DFT results

compound; space group; case; method; remark; energy relative to the C2 order with 100% unlike pairs [meV/atom]
LaYSi2O7; C2/m; C2 order with 67% unlike pairs; SCAN; doubtful: it includes the strain energy of another functional's geometry; 1.314